DFT results

Compound  Space group  Method  Result
Nb₄CrCN₄  I4mm  DFT (PBEsol)  volume of the unit cell (Z = 2) 206.3 Å³
K2PdF6  P-3m1  SevenNet-l3i5 (machine-learned potential)  cell volume V (Z = 1) 141.7 Å³; volume per atom 15.75 Å³
Cd₄Se₂STe  Pm  PET-OMat-S (machine-learned potential)  unit-cell volume 243.5 Å³; number of formula units Z 1
Hg3ZnTe4  Amm2  DFT (PBEsol)  conventional cell volume 526.2 Å³; number of atoms in the cell 16; volume per atom 32.89 Å³
LaVO4  P21/c  r2SCAN+rVV10  cell volume V (24 atoms) 330.0 Å³
Li₂CrInO₄  C2/m  DFT (r2SCAN)  volume of the conventional unit cell 158.8 Å³; number of atoms in the cell 16
V₂CSb  P6₃/mmc  PET-OMat-S (machine-learned potential)  unit-cell volume (8 atoms) 109.1 Å³; volume per atom 13.63 Å³
MgCdZn₂S₄  R3m  DFT (r2SCAN)  unit cell volume (hexagonal axes) 521.2 Å³; number of formula units Z 3; volume per atom 21.72 Å³